First-principles data

Ca3Zn3S5Se (No. 156) by PET-OMAD-S (machine-learned potential) -> conventional cell volume (12 atoms) 297.5 Å³
Mg-Pd-Pt compound MgPd2Pt (No. 225) by r2SCAN -> conventional cell volume (16 atoms) 246.9 Å³